DFT results

[DFT-r2SCAN] Na2Pa2O5Cl2 [I4/mmm]: volume = 19.6 Å³/atom
[DFT-r2SCAN] FeSi2 [Cmce]: rms displacement along one axis at 298 K (Fe) = 0.049 Å, rms displacement along one axis at 298 K (Si) = 0.058 Å
[DFT (LDA)] Hf2GaSb3 [P-4m2]: lowest optical phonon at the zone centre (negative if imaginary) = 79.29 cm⁻¹
[DFT-r2SCAN] tetragonal Gd2Ge2O7 [P41212, No. 92]: mean Bader charge (Gd) = 2.23 e, mean Bader charge (Ge) = 2.47 e, mean Bader charge (O) = -1.34 e
[DFT-r2SCAN] (201)-oriented orthorhombic CaGe2O5 surface [Pbam, No. 55], O termination above CaGe2O2: surface energy = 1.09 J/m2
[r2SCAN+rVV10] rhombohedral Tl4HoEr3S8 [R-3m, No. 166]: formation energy = -1.74 eV/atom
[rev-vdW-DF2] trigonal Re4S2Se5Te [P3m1, No. 156]: density = 9.228 g/cm³, mean distance to the nearest neighbour = 2.518 Å, lattice constant a = 3.284 Å, lattice constant c = 25.65 Å, mean distance from the Re site to its 6 nearest neighbours = 2.530 Å
[r2SCAN+rVV10] monoclinic K3Pu2ZrSe6 [C2/m, No. 12]: sizes of spin moments (with spin-orbit coupling, Pu) = 4.78 μB, sizes of spin moments (with spin-orbit coupling, Zr) = 0.30 μB, net spin moment (with spin-orbit coupling) = 10.68 μB per formula unit
[r2SCAN+rVV10] ScSb(100) [Fm-3m] on a CaO(100) [Fm-3m] substrate (remark: this method failed a lab check: work of separation): work of separation = 0.704 J/m²
[DFT-r2SCAN] PtPdSb4 [Imma]: formation energy = -0.24 eV/atom
[DFT-r2SCAN] orthorhombic HfF4 [Fmmm, No. 69], spin-unpolarized: density = 6.50 g/cm³, cohesive energy = 5.95 eV/atom [measured: HfF4 (C2/c): cohesive energy = 5.97 eV per atom (heats of formation); HfF4 (monoclinic, C2/c): density = 7.1 g/cm³ (298 K)]
[DFT-r2SCAN] tetragonal Cu2ZnAsS4 [I-42m, No. 121]: field gradient Vzz (Cu) = -2.09 ×10²¹ V/m², field gradient's asymmetry (Cu) = 0.00, quadrupole coupling size (Cu) = 11.1 MHz, highest NQR line (Cu) = 5.57 MHz, field gradient Vzz (Zn) = 0.30 ×10²¹ V/m², field gradient's asymmetry (Zn) = 0.00
[PET-MAD-S 1.6+D3(BJ) (machine-learned potential)] TeS2 [C2] (remark: doubtful: it relaxed to a cell whose proportions differ from the given one's by over 8%): lowest optical phonon at the zone centre (negative if imaginary) = 131.0 cm⁻¹
[DFT-HSE06] cubic TaRuCu4 [F-43m, No. 216]: formation energy = 0.03 eV/atom
[DFT-HSE06] Zn4HfGeO8 [C2/m]: calculated smallest direct gap = 3.626 eV, median energy of the optical transitions = 11.44 eV
[DFT-r2SCAN] glassy Y2O3, oxygen interstitial (O_i), site-averaged, EF at the VBM, chemical potential referenced to molecular O2 (remark: the same calculation in HSE06 failed its lab check; a learned potential made the glass): formation energy (charge +1) = -0.29 eV, formation energy (charge 0) = -0.04 eV, formation energy (charge -1) = 0.99 eV, formation energy (charge -2) = 1.56 eV